Simulation summary

Formula  Space group  Theory  Remark  Magnetic moment per formula unit [μB]
ZrV2Te4  Cm  r²SCAN  -  0.01
CdIn2UCl8  P2/m  r²SCAN+U  -  2.00
Ni3Sb4O6F6  I-43m  r²SCAN+U  -  0.00
TiVO3  R3c  DFT-LDA  other calculations of this phase find no net moment  1.32
TiFe2Al  Fm-3m  r²SCAN  -  0.97
LiCu2F5  Cmcm  GGA-PBEsol  other calculations of this phase find no net moment  2.0
Pt2SnVSe6  Pm  r²SCAN+rVV10  the magnetic order is undecided  1.3
Na3LiPa2S6  C2/m  r²SCAN  -  0.00
GeCl2 (germanium dichloride)  C2/c  rev-vdW-DF2  -  0.00
ZnIn2Se4 (zinc indium selenide)  I-4  HSE  -  0.00
MgVO2  C2/m  GGA-PBEsol  -  0.00
Sc3Os2B  Fd-3m  r²SCAN  -  0.52
MnIn2O4  Fd-3m  GGA-PBE  -  0.00
Cs4CdFeF8  Cmmm  r²SCAN  another spin order may be lower  4.00
ErCu2In  Fm-3m  r²SCAN  4f moments left out  0.00
Mn2Co4AlGe  P4/mmm  WC  another spin order may be lower  9.02
BaSnAs2  C2/c  r²SCAN  -  0.00
Al2Se3 (aluminum selenide)  Imm2  r²SCAN+rVV10  -  0.00
Mo2NiP3  P6_3/mmc  r²SCAN  -  0.00
RuAg4  R-3m  PBEsol+SOC  another spin order may be lower  0.83
Zr6RhTe2  P-62m  r²SCAN  -  0.00
Sc3TiN4  Pm-3m  r²SCAN  -  0.00
Hf6V2Ge  P1  r²SCAN  the magnetic order is undecided  0.23
RbCu2Br3  Pnma  r²SCAN+rVV10  -  0.00